KCdB3O6 (C2/c) by r²SCAN → band-gap shift per unit pressure 69.4 meV/GPa, theoretical ∂Eg/∂(ln V) -2.80 eV, theoretical direct-gap volume deformation potential aV -3.19 eV, bulk modulus under hydrostatic loading 40.4 GPa
C11H15N3O5 (P-1) by r2SCAN+rVV10 → band-gap shift per unit pressure -81.2 meV/GPa, theoretical ∂Eg/∂(ln V) 1.19 eV, theoretical direct-gap volume deformation potential aV 1.06 eV, bulk modulus under hydrostatic loading 14.7 GPa